Calculated properties

r²SCAN+rVV10 run on Ba2 Bi1 Ca2 O1 Sb1 (I4mm, tetragonal), T/K = 300 finished: 50% thermal conductivity accumulation frequency at 100 nm grain size = 51 cm⁻¹, 90% thermal conductivity accumulation frequency at 100 nm grain size = 187 cm⁻¹
r2SCAN meta-GGA run on parawollastonite (CaSiO3) (P21/c), at 600 K finished: 50% thermal conductivity accumulation frequency at 100 nm grain size = 74 cm⁻¹, 90% thermal conductivity accumulation frequency at 100 nm grain size = 434 cm⁻¹
r²SCAN+U run on Co1 In2 O8 Te1 (Cmmm, orthorhombic), T/K = 300 finished: 50% thermal conductivity accumulation frequency at 100 nm grain size = 102 cm⁻¹, 90% thermal conductivity accumulation frequency at 100 nm grain size = 280 cm⁻¹
r2SCAN meta-GGA run on As2 Ba1 O6 (C2/c, monoclinic), T/K = 600 finished: 50% thermal conductivity accumulation frequency at 100 nm grain size = 68 cm⁻¹, 90% thermal conductivity accumulation frequency at 100 nm grain size = 359 cm⁻¹
r2SCAN meta-GGA run on Ba2CaTeO6 (Fm-3m), at 600 K finished: 50% thermal conductivity accumulation frequency at 100 nm grain size = 79 cm⁻¹, 90% thermal conductivity accumulation frequency at 100 nm grain size = 291 cm⁻¹
r2SCAN meta-GGA run on CsY(SeO3)2 (Pa-3), at 300 K finished: 50% thermal conductivity accumulation frequency at 100 nm grain size = 37 cm⁻¹, 90% thermal conductivity accumulation frequency at 100 nm grain size = 162 cm⁻¹
r2SCAN meta-GGA run on Na4 O4 Pb1 (P-1, triclinic), T/K = 300 finished: 50% thermal conductivity accumulation frequency at 100 nm grain size = 49 cm⁻¹, 90% thermal conductivity accumulation frequency at 100 nm grain size = 179 cm⁻¹
r2SCAN meta-GGA run on Cu2 S3 Si1 Te1 Zn1 (Cm, monoclinic), T/K = 600 finished: 50% thermal conductivity accumulation frequency at 100 nm grain size = 43 cm⁻¹, 90% thermal conductivity accumulation frequency at 100 nm grain size = 78 cm⁻¹
r²SCAN+U run on BaCo2(PO4)2 (R-3), at 300 K finished: 50% thermal conductivity accumulation frequency at 100 nm grain size = 88 cm⁻¹, 90% thermal conductivity accumulation frequency at 100 nm grain size = 245 cm⁻¹
r²SCAN+rVV10 run on Ag1 S2 (C2/m, monoclinic), T/K = 300 finished: 50% thermal conductivity accumulation frequency at 100 nm grain size = 50 cm⁻¹, 90% thermal conductivity accumulation frequency at 100 nm grain size = 88 cm⁻¹
r²SCAN+U run on O2 V1 (P4/ncc, tetragonal), T/K = 600 finished: 50% thermal conductivity accumulation frequency at 100 nm grain size = 93 cm⁻¹, 90% thermal conductivity accumulation frequency at 100 nm grain size = 401 cm⁻¹